1. pyrochlore La2Ti2O7 (Fd-3m): GGA-PBEsol conventional cell volume (Z = 8) 1114 Å³
2. Mo4W4SeSTe14 (P1, #1): r2SCAN+rVV10 cell volume 601.5 Å³, number of atoms in the cell 24
3. Th3GdLaCa3Br24 (Pm, #6): r2SCAN+rVV10 conventional cell volume 943.0 Å³, number of atoms in the cell 32
4. BaBO2Cl (P2_1, #4): optB86b-vdW volume of the unit cell 187.3 Å³, number of atoms in the cell 10